Computed values

formula & symmetry & case & functional & remark & result \\
\hline
orthorhombic AlBrO & Pmmn & - & r2SCAN+rVV10+SOC & - & electron effective mass m* 0.32 m0 \\
WPt9Cu2 & P4/mmm & - & BEEF-vdW & - & DOS within ~0.4 eV of E$_F$ 0.914 states/eV per atom \\
hexagonal As$_2$Ba$_3$P & P-62m & - & r2SCAN + SOC & The undoped crystal's own electrons and holes change the coefficient by 10 μV/K or more up to 10¹⁸ per cm³ at 600 K and up to 10²⁰ at 900 K, and the second set's often at heavier doping and lower temperature too. Those values, of which some even have their sign reversed, hang on the gap, and on giving electrons and holes the same relaxation time. r2SCAN usually makes a gap too narrow. HSE06 gives these bands a gap of 0.91 eV & undoped a-axis Seebeck coefficient at 600 K -331 μV K⁻¹; undoped a-axis Seebeck coefficient at 900 K -229 μV K⁻¹; c-axis Seebeck coefficient α$_c$ (undoped, T = 300 K) -734 μV K⁻¹; c-axis Seebeck coefficient α$_c$ (undoped, T = 600 K) -515 μV K⁻¹; c-axis Seebeck coefficient α$_c$ (undoped, T = 900 K) -393 μV K⁻¹ \\
monoclinic GaPt$_2$SnSr & P2$_1$/m & - & DFT-r2SCAN & - & principal component of the electric field gradient at the strontium site -2.87 ×10²¹ V/m²; asymmetry parameter η of the Sr EFG tensor 0.57; magnitude of the Sr quadrupole coupling constant 21.1 MHz; frequency of the uppermost Sr NQR line 3.43 MHz; principal component of the electric field gradient at the gallium site 3.42 ×10²¹ V/m²; asymmetry parameter η of the Ga EFG tensor 0.01 \\
orthorhombic InS$_3$Sb & Pnma & S monovacancy (V$_{\mathrm{S}}$), 4c site (0.0, 0.25, 0.88) & r2SCAN+rVV10 with HSE06 band edges & further charges may be stable & E(2+/0) - E$_{VBM}$ 1.63 eV; E$_{CBM}$ - E(2+/0) 0.51 eV \\
InCu2Ga3O6 & C2/m & - & HSE12s & doubtful: the cell and its end members may not have kept one structure & enthalpy of mixing ΔH$_{mix}$ from the R-3m end members CuGaO$_2$ and InGaO$_2$ 129.2 meV/atom \\
rhombohedral Ni$_4$Zn$_3$ & R-3 & - & DFT-r2SCAN & elastically unstable & elastic stiffness C15 60.0 GPa \\
triclinic MnS$_4$Sb$_2$ & P-1 & Se replacing S (Se$_{\mathrm{S}}$) (site 4 of 4), 1/16 substitution & DFT (LDA) & not the ground state & net spin magnetization integrated over the cell 20 μB; highest spin moment of any atom 4.084 μB \\